tetragonal Rb2ZnCl2F2 [No. 139] | r²SCAN | EFG Vzz (F) 8.88 ×10²¹ V/m² | electric field gradient asymmetry η at the fluorine nucleus 0.20
tetragonal Cu2AuGaSe4 [No. 121] | r²SCAN | EFG Vzz (Cu) -0.55 ×10²¹ V/m² | electric field gradient asymmetry η at the copper nucleus 0.00 | abs(CQ) for Cu 2.93 MHz | highest NQR transition frequency for Cu 1.47 MHz | EFG Vzz (Ga) -1.38 ×10²¹ V/m² | electric field gradient asymmetry η at the gallium nucleus 0.00
monoclinic YbTcSi2O7 [No. 5] | r²SCAN | EFG Vzz (Tc) 3.38 ×10²¹ V/m² | electric field gradient asymmetry η at the technetium nucleus 0.14 | abs(CQ) for Tc 10.5 MHz | highest NQR transition frequency for Tc 1.75 MHz | EFG Vzz (Si) 2.10 ×10²¹ V/m² | electric field gradient asymmetry η at the silicon nucleus 0.88
hexagonal TbIrIn [No. 189] | r²SCAN | EFG Vzz (In) 3.42 ×10²¹ V/m² | electric field gradient asymmetry η at the indium nucleus 0.84 | abs(CQ) for In 63.8 MHz | highest NQR transition frequency for In 10.0 MHz
Er2Mo3O10(SeO3)2·H2O [P21/m] | r²SCAN | EFG Vzz (H) 3.50 ×10²¹ V/m² | electric field gradient asymmetry η at the hydrogen nucleus 0.15 | abs(CQ) for H 0.242 MHz | highest NQR transition frequency for H 0.191 MHz
BaYAuSe2S [Cmcm] | r²SCAN+rVV10 | EFG Vzz (Ba) 0.79 ×10²¹ V/m² | electric field gradient asymmetry η at the barium nucleus 0.72 | abs(CQ) for Ba 4.49 MHz | highest NQR transition frequency for Ba 2.43 MHz | EFG Vzz (Y) 2.39 ×10²¹ V/m² | electric field gradient asymmetry η at the yttrium nucleus 0.61
Sr4CaYCu4Ga2O14 [C2] | r²SCAN | EFG Vzz (Ca) -1.22 ×10²¹ V/m² | electric field gradient asymmetry η at the calcium nucleus 0.08 | abs(CQ) for Ca 1.21 MHz | highest NQR transition frequency for Ca 0.259 MHz | EFG Vzz (Y) -5.18 ×10²¹ V/m² | electric field gradient asymmetry η at the yttrium nucleus 0.12
rhombohedral NaTlPb2Br6 [No. 146] | r²SCAN+rVV10 | EFG Vzz (Na) 0.094 ×10²¹ V/m² | electric field gradient asymmetry η at the sodium nucleus 0.00 | abs(CQ) for Na 0.235 MHz | highest NQR transition frequency for Na 0.118 MHz | EFG Vzz (Tl) 5.54 ×10²¹ V/m² | electric field gradient asymmetry η at the thallium nucleus 0.00
rhombohedral AcHAt2 [No. 160] | r²SCAN+rVV10 | EFG Vzz (Ac) 13.0 ×10²¹ V/m² | electric field gradient asymmetry η at the actinium nucleus 0.00 | EFG Vzz (H) -0.31 ×10²¹ V/m² | electric field gradient asymmetry η at the hydrogen nucleus 0.00 | abs(CQ) for H 0.021 MHz | highest NQR transition frequency for H 0.016 MHz
orthorhombic CaPt5Si3 [No. 63] | r²SCAN | EFG Vzz (Ca) 0.28 ×10²¹ V/m² | electric field gradient asymmetry η at the calcium nucleus 0.29 | abs(CQ) for Ca 0.279 MHz | highest NQR transition frequency for Ca 0.059 MHz
orthorhombic PbReO4I [No. 31] | r²SCAN | EFG Vzz (Pb) -8.41 ×10²¹ V/m² | electric field gradient asymmetry η at the lead nucleus 0.90 | EFG Vzz (Re) 8.94 ×10²¹ V/m² | electric field gradient asymmetry η at the rhenium nucleus 0.02 | abs(CQ) for Re 419 MHz | highest NQR transition frequency for Re 126 MHz
tetragonal LaAg2SnSi [No. 107] | r²SCAN | EFG Vzz (Sn) 6.60 ×10²¹ V/m² | electric field gradient asymmetry η at the tin nucleus 0.00 | EFG Vzz (Si) 2.49 ×10²¹ V/m² | electric field gradient asymmetry η at the silicon nucleus 0.00
Y2HfCu4Ge4 [Immm] | r²SCAN | EFG Vzz (Y) 2.27 ×10²¹ V/m² | electric field gradient asymmetry η at the yttrium nucleus 0.33 | EFG Vzz (Hf) -8.31 ×10²¹ V/m² | electric field gradient asymmetry η at the hafnium nucleus 0.74 | abs(CQ) for Hf 677 MHz | highest NQR transition frequency for Hf 137 MHz
tetragonal Mg2Rh2As [No. 127] | r²SCAN | EFG Vzz (As) 9.29 ×10²¹ V/m² | electric field gradient asymmetry η at the arsenic nucleus 0.00 | abs(CQ) for As 69.9 MHz | highest NQR transition frequency for As 34.9 MHz
tetragonal CuAuGe [No. 129] | r²SCAN | EFG Vzz (Cu) 0.08 ×10²¹ V/m² | electric field gradient asymmetry η at the copper nucleus 0.00 | abs(CQ) for Cu 0.443 MHz | highest NQR transition frequency for Cu 0.222 MHz | EFG Vzz (Ge) -4.45 ×10²¹ V/m² | electric field gradient asymmetry η at the germanium nucleus 0.00
TiCu4ZnIn2 [P4/mmm] | r²SCAN | EFG Vzz (Ti) 0.04 ×10²¹ V/m² | electric field gradient asymmetry η at the titanium nucleus 0.00 | abs(CQ) for Ti 0.254 MHz | highest NQR transition frequency for Ti 0.054 MHz | EFG Vzz (Cu) -1.02 ×10²¹ V/m² | electric field gradient asymmetry η at the copper nucleus 0.01
tetragonal Rh4Zn2AlSn [No. 123] | r²SCAN | EFG Vzz (Rh) -0.91 ×10²¹ V/m² | electric field gradient asymmetry η at the rhodium nucleus 0.58 | EFG Vzz (Al) -0.08 ×10²¹ V/m² | electric field gradient asymmetry η at the aluminum nucleus 0.00 | abs(CQ) for Al 0.284 MHz | highest NQR transition frequency for Al 0.085 MHz
orthorhombic CaGaO(BO3) [No. 37] | r²SCAN | EFG Vzz (Ca) -2.89 ×10²¹ V/m² | electric field gradient asymmetry η at the calcium nucleus 0.85 | abs(CQ) for Ca 2.86 MHz | highest NQR transition frequency for Ca 0.564 MHz | EFG Vzz (Ga) -3.76 ×10²¹ V/m² | electric field gradient asymmetry η at the gallium nucleus 0.95
Zr2TiNi3PdAs4 [Pm] | r²SCAN | EFG Vzz (Ti) -2.18 ×10²¹ V/m² | electric field gradient asymmetry η at the titanium nucleus 0.75 | abs(CQ) for Ti 13.0 MHz | highest NQR transition frequency for Ti 2.63 MHz
orthorhombic La11Mg9Pd4 [No. 65] | r²SCAN | EFG Vzz (Pd) 10.4 ×10²¹ V/m² | electric field gradient asymmetry η at the palladium nucleus 0.40 | abs(CQ) for Pd 166 MHz | highest NQR transition frequency for Pd 48.5 MHz
TaBe12 [I4/mmm] | r²SCAN | EFG Vzz (Ta) -5.68 ×10²¹ V/m² | electric field gradient asymmetry η at the tantalum nucleus 0.00 | abs(CQ) for Ta 435 MHz | highest NQR transition frequency for Ta 93.2 MHz
orthorhombic Ni3Zn [No. 59] | r²SCAN | EFG Vzz (Zn) 0.37 ×10²¹ V/m² | electric field gradient asymmetry η at the zinc nucleus 0.26 | abs(CQ) for Zn 1.09 MHz | highest NQR transition frequency for Zn 0.324 MHz
hexagonal Ti2Ta3Ge3 [No. 193] | r²SCAN | EFG Vzz (Ti) -2.70 ×10²¹ V/m² | electric field gradient asymmetry η at the titanium nucleus 0.00 | abs(CQ) for Ti 16.1 MHz | highest NQR transition frequency for Ti 3.46 MHz | EFG Vzz (Ta) 3.73 ×10²¹ V/m² | electric field gradient asymmetry η at the tantalum nucleus 0.45
tetragonal Y3Ga12Al [No. 123] | r²SCAN | EFG Vzz (Al) 0.27 ×10²¹ V/m² | electric field gradient asymmetry η at the aluminum nucleus 0.00 | abs(CQ) for Al 0.944 MHz | highest NQR transition frequency for Al 0.283 MHz